{"formula": "Nb3AsTe3", "sg": "P63/m", "xc": "r2SCAN", "coefficient of thermal expansion (CTE) in the a direction at 300 K [ppm/K]": 7.6, "thermal expansion coefficient along the b axis at 300 K [ppm/K]": 7.6, "axial thermal expansivity αc at 300 K [ppm/K]": 16.0}
{"formula": "lanthanum molybdenum oxide (La₇Mo₇O₃₀)", "sg": "R3̄, rhombohedral", "xc": "r2SCAN+U", "coefficient of thermal expansion (CTE) in the a direction at 300 K [ppm/K]": 7.9, "thermal expansion coefficient along the b axis at 300 K [ppm/K]": 7.9, "axial thermal expansivity αc at 300 K [ppm/K]": 8.8}
{"formula": "barium indate", "sg": "Ima2, orthorhombic", "xc": "r2SCAN", "coefficient of thermal expansion (CTE) in the a direction at 300 K [ppm/K]": 16.5, "thermal expansion coefficient along the b axis at 300 K [ppm/K]": 2.8, "axial thermal expansivity αc at 300 K [ppm/K]": 10.1}
{"formula": "Ni-Cu compound NiCu₃", "sg": "Cmmm, orthorhombic", "xc": "r2SCAN", "coefficient of thermal expansion (CTE) in the a direction at 300 K [ppm/K]": 12.9, "thermal expansion coefficient along the b axis at 300 K [ppm/K]": 14.1, "axial thermal expansivity αc at 300 K [ppm/K]": 13.1}